Compound; Symmetry; Case; Method; Remark; Result
hexagonal AlPRb (10-11); P63/mmc, no. 194; -; DFT-r2SCAN; perhaps lowered by a distortion; surface energy 0.21 J/m2
triclinic C22H19NOSe; P1, no. 1; -; r2SCAN+rVV10; -; "field gradient Vzz (O) -16.9 ×10²¹ V/m²; field gradient's asymmetry (O) 0.12; quadrupole coupling size (O) 10.4 MHz; highest NQR line (O) 3.12 MHz; field gradient Vzz (N) -5.80 ×10²¹ V/m²; field gradient's asymmetry (N) 0.07"
Y2V2Ge2C; I4/mmm; -; DFT-r2SCAN; -; states at the Fermi level 0.55 per eV per atom
S_Si substitutional defect at the Si(001)-SiO2 interface, graded-interface model; -; 0.42×10¹⁴ atoms/cm²; DFT-r2SCAN; "another sort of site lies lower; an idealized interface; this method failed its lab check"; "segregation energy (from the interior of Si) -0.44 eV; potential step from the dopant (rise of SiO2's bands against Si's) 0.00 eV"
tetragonal As2BaPd2; P4/nmm, no. 129; -; DFT-r2SCAN; -; "plasma frequency 4.07 eV; rms Fermi velocity 4.86 ×10⁵ m/s; resistivity times mean free path 16.4 ×10⁻¹⁶ Ω m²; lowest plasma frequency 1.29 eV; highest plasma frequency 4.91 eV; resistivity times mean free path along best axis 11.4 ×10⁻¹⁶ Ω m²"
orthorhombic Cd3HgS4; Amm2, no. 38; (010)-plane biaxial strain: -1.5%; DFT-HSE06; -; "calculated smallest direct gap 1.772 eV; median energy of the optical transitions 6.757 eV; energy relative to the unstrained cell 3.444 meV/atom; mean in-plane stress, positive in tension -1.275 GPa"
cubic AlFeRu2; Fm-3m, no. 225; -; DFT (LDA); not the ground state; volume 12.5 Å³/atom
monoclinic Br5Cs2Rb3; C2/m, no. 12; bromine monovacancy, 2d site at (0, 0.5, 0.5); r2SCAN+rVV10 with HSE06 band edges; -; "transition level above valence band (+1/0) 4.62 eV; transition level below conduction band (+1/0) 0.58 eV"
cubic AgCl6Fr2Sc; Fm-3m, no. 225; -; r2SCAN+rVV10; -; distance to the next valence band 0.00 eV
melt-quenched amorphous As0.39S0.61; -; -; r2SCAN+rVV10; a learned potential made the glass; "harmonic heat capacity (100 K) 0.285 J/(g K); harmonic heat capacity (150 K) 0.367 J/(g K); harmonic heat capacity (200 K) 0.415 J/(g K); harmonic heat capacity (250 K) 0.444 J/(g K); harmonic heat capacity (300 K) 0.462 J/(g K); harmonic heat capacity (400 K) 0.482 J/(g K)"
monoclinic PdSbSn; P21/c, no. 14; -; DFT-r2SCAN; -; "electrons per atom (filled shells, Sb 5s) 1.7; band centre from the Fermi level (filled shells, Sb 5s) -9.42 eV; electrons per atom (filled shells, Sb 5p) 3.3; band centre from the Fermi level (filled shells, Sb 5p) -3.06 eV"
Rb2LaBiTe4; P2/m; at 1 GPa; RS-DDH; -; calculated band gap 2.16 eV
Ba8CuAu2; C2/m; -; DFT-r2SCAN; -; density 4.51 g/cm³
rhombohedral Au6Co; R-3m, no. 166; -; PBEsol+DMFT; -; "largest lasting moment of a d shell in the paramagnet 1.844 μB; largest instantaneous moment of a d shell 1.956 μB"
tetragonal O4PtV; I41md, no. 109; absolute temperature 600 K; DFT-r2SCAN; -; "frequency below which heat is carried (50%) 79 cm-1; frequency below which heat is carried (90%) 178 cm-1"
rhombohedral CuInMnO3; R3m, no. 160; -; r2SCAN+U; -; "largest atomic moment 3.97 μB; magnetisation 0.00 T; lead of parallel spins over the best other order -108 meV per magnetic atom"
inverse spinel magnesium gallium oxide; P4122, no. 91; chlorine dopant on an oxygen site, Wyckoff 8d, x = 0.01, y = 0.26, z = 0.75; DFT-HSE06; further charges may be stable; "transition level above valence band (+1/0) 4.71 eV; transition level below conduction band (+1/0) 0.04 eV"
rhombohedral BaGe7P12 (02-21); R-3, no. 148; outermost layer a half layer of Ge, subsurface P, from the bulk band edges; DFT-r2SCAN; -; surface ionization energy 5.06 eV
hexagonal AuSiU; P-6m2, no. 187; -; DFT-r2SCAN; -; calculated band gap with spin-orbit coupling 0.00 eV
orthorhombic NiZn4Zr; Pmma, no. 51; -; DFT-r2SCAN; -; "permittivity at 633 nm (ε1) -0.49; permittivity at 633 nm (ε2) 19"
orthorhombic CaInSe4Yb; Pnma, no. 62; -; r2SCAN+rVV10; -; "field gradient Vzz (Ca) 0.22 ×10²¹ V/m²; field gradient's asymmetry (Ca) 0.75; quadrupole coupling size (Ca) 0.213 MHz; highest NQR line (Ca) 0.043 MHz; field gradient Vzz (In) 4.24 ×10²¹ V/m²; field gradient's asymmetry (In) 0.69"
rhombohedral As4HgIn4Se; R3m, no. 160; -; HISS; -; calculated smallest direct gap 0.556 eV
KFeHfS3; P21/m; -; DFT-r2SCAN; -; magnetic moment 0.00 μB/atom
orthorhombic IrRhTi6; Cmmm, no. 65; -; DFT-r2SCAN; -; "electrons per atom (filled shells, Ti 3d) 2.9; band centre from the Fermi level (filled shells, Ti 3d) -1.69 eV; electrons per atom (filled shells, Rh 4d) 8.3; band centre from the Fermi level (filled shells, Rh 4d) -3.31 eV; electrons per atom (filled shells, Ir 5d) 7.9; band centre from the Fermi level (filled shells, Ir 5d) -3.55 eV"
monoclinic NbTa3Ti2; P21/m, no. 11; -; DFT-r2SCAN; -; "states at the Fermi level per eV per atom of its element (Ti 3d) 1.36; states at the Fermi level per eV per atom of its element (Ta 5d) 1.09; states at the Fermi level per eV per atom of its element (Nb 4d) 1.07"
trigonal HoO8RbS2; P-3, no. 147; -; DFT-r2SCAN; -; "hole mass (in the ab plane) 7.8 m_e; hole mass (along c) 18 m_e"
trigonal Mg3Ni2Rh; P-3m1, no. 164; -; DFT-r2SCAN; -; formation energy -0.25 eV/atom
ZrSnSe4; Cmc21; Br substituting for Se (site 4 of 4), 1 in 24; r2SCAN+D3(BJ); -; substitution energy -0.47 eV
beta-sodium titanium(III) diphosphate; -; -; r2SCAN+U and HSE06; -; "strongest infrared line 1092 cm-1; strongest infrared line's intensity 2082 km/mol; total infrared intensity 9365 km/mol; highest polar longitudinal frequency 1268 cm-1"
monoclinic AuCaSi2; P21/m, no. 11; -; DFT-r2SCAN; metallic, and in good metals electrons carry most of the heat; "bulk over shear modulus 1.87; longitudinal sound speed 4.92 km/s; transverse sound speed 2.75 km/s; mean sound speed 3.06 km/s; Debye temperature 338 K; minimum lattice thermal conductivity 0.80 W/(m K)"
tetragonal FeMgO8Se2; I-4m2, no. 119; -; r2SCAN+U; -; "electron mass (in the ab plane) 0.52 m_e; electron mass (along c) 0.35 m_e"
Pa(101) [I4/mmm] on Bi2Ti4O11(100) [C2/c]; -; -; r2SCAN+rVV10; -; "shortest distance across 2.18 Å; interface dipole -0.35 eV"